Simulation summary

| formula | symmetry | system | theory | remark | result | experiment |
|---|---|---|---|---|---|---|
| intermetallic CsLiTlBi | R3m, rhombohedral | (11-20)-oriented surface, 7.3-Å-thick slab | HSE12 | - | conduction band minimum below the vacuum level 2.43 eV | - |
| Zn2SnSiN4 | Pmn21, orthorhombic | hole trapped by its own lattice distortion | r²SCAN | no self-trapped carrier was found | trapping energy E_trap 0.00 eV | - |
| SrMoO3 (strontium molybdate(IV)) | P-1, triclinic | - | r2SCAN+U | - | density 5.99 g cm⁻³ | SrMoO3 (perovskite, Pm-3m): density 6.12 g/cm³ (from unit-cell volume) |
| TiGeO4 | Cmmm, orthorhombic | temperature: 300 | GGA-PBEsol | - | κ_lat,c (300 K, BTE, PBEsol) 24.32 W/(m K) | - |
| Tl3Ge2Br2Cl5 | I4/mmm, tetragonal | - | r2SCAN+rVV10 shifted to the HSE06 gap | - | calculated energy difference ΔE (absorption onset minus band gap) 0.01 eV; direct-transition absorption onset at α = 10 × 10⁴ cm⁻¹ 2.46 eV; direct-transition absorption coefficient α(589 nm) 5.7 per μm; ideal solar cell efficiency for a 0.5 μm thick absorber with direct absorption only 28.3 % | - |
| FeZnGe (iron zinc germanide) | Pmmm, orthorhombic | - | r²SCAN | - | enthalpy of formation 0.07 eV atom⁻¹ | - |
| rhombohedral LaGaO3 | R-3c | Ni on Ga's site, in the growth that favours it most | r2SCAN with HSE06 band edges | further charges may be stable | defect formation energy at the valence band maximum (q = +3) -1.73 eV; defect formation energy at the valence band maximum (q = +1) -1.48 eV; defect formation energy at the valence band maximum (q = 0) 0.45 eV; defect formation energy at the valence band maximum (q = -1) 2.48 eV; defect formation energy at the valence band maximum (q = -2) 8.01 eV; defect formation energy at the valence band maximum (q = -3) 12.95 eV | - |
| Sr3Al2Sn2 | Immm | - | r²SCAN | - | ρλ product along the least favorable axis 302 ×10⁻¹⁶ Ω m² | - |